Calculated properties

compound; symmetry; method; result
Al6Y2La; No. 191; DFT (r2SCAN); "intraband plasma frequency 4.30 eV; r.m.s. Fermi speed 5.82 ×10⁵ m/s; product of electrical resistivity ρ and carrier mean free path λ 17.1 ×10⁻¹⁶ Ω m²; lowest plasma frequency ω_p 3.62 eV; max. plasma freq. 5.39 eV; ρλ product along the best axis 11.6 ×10⁻¹⁶ Ω m²"
ZrZnO3; No. 62; rigid-ion Morse (force field); lowest zone-center optical phonon frequency (negative if imaginary) -27.40 1/cm